Calculated properties

Ru4Si3 [Pnma] was studied in r2SCAN, where its states at the Fermi level per eV per atom of its element (Ru 4d) equals 0.54 and its states at the Fermi level per eV per atom of its element (Si 3p) equals 0.096.
alpha-TiCr2 (+1% [111] uniaxial strain, lateral dimensions fixed) was studied in r2SCAN, where its lowest optical phonon at the zone centre (negative if imaginary) equals 232.0 cm⁻¹.
Within r²SCAN+rVV10, intermetallic LuVBi2 [Cmcm] is found to have a volume of 26 Å³/atom.
Sr2Pd3Sb (strontium palladium antimonide) [R-3m] was studied in r2SCAN, where its states at the Fermi level per eV per atom of its element (Sr 4d) equals 0.38, its states at the Fermi level per eV per atom of its element (Pd 4d) equals 0.19, its states at the Fermi level per eV per atom of its element (Sb 5s) equals 0.079 and its states at the Fermi level per eV per atom of its element (Sb 5p) equals 0.24.
MgHgTe2 (magnesium mercury telluride) [P-4m2] was studied in r2SCAN, where its theoretical band gap equals 1.0 eV.
intermetallic Nb2MoNi [P4/mmm] was studied in HSE06, where its theoretical band gap equals 0.0 eV.
Within r2SCAN, HfZrSn [P4/nmm] is found to have a states at Fermi level with spin-orbit coupling of 0.67 per eV per atom.
CsMo3Se3 (cesium molybdenum selenide) [P6_3/m] was studied in r²SCAN+rVV10, where its volume equals 25 Å³/atom.